Na2Mg3Te4 (P-43m) / PET-OMAD-S (machine-learned potential) / unit cell volume (9 atoms): 300.5 Å³ / volume per atom: 33.39 Å³
TaMoO4 (P-42_1m) / PBEsol / unit cell volume (12 atoms): 135.7 Å³ / volume per atom: 11.30 Å³
Nd2Ge2O7 (Fd-3m) / r2SCAN / unit cell volume: 1050 Å³ / number of formula units Z: 8 / volume per atom: 11.93 Å³
Ge-I / PBE / unit cell volume (8 atoms): 191.0 Å³
Rh2Pt3 (R-3m) / PET-OMat-S (machine-learned potential) / unit cell volume (hexagonal axes, 15 atoms): 225.0 Å³
CdHg3S2TeSe (Imm2) / r2SCAN / unit cell volume: 931.7 Å³ / number of formula units Z: 4
K4Cu2AsSb (Amm2) / r2SCAN / unit cell volume: 483.5 Å³ / number of formula units Z: 2 / volume per atom: 30.22 Å³
CsBr (F-43m) / r2SCAN+D3(BJ) / unit cell volume: 533.6 Å³ / number of formula units Z: 4
GaTaO4 (C2/m) / r2SCAN / unit cell volume: 298.3 Å³ / number of atoms in the cell: 24
C15 YCo2 / r2SCAN / unit cell volume: 369.1 Å³ / number of atoms in the cell: 24
L12 MgPt3 / r2SCAN / unit cell volume: 60.56 Å³ / number of formula units Z: 1
Nb2Mo3 (C2/m) / PBEsol / unit cell volume (Z = 2): 160.9 Å³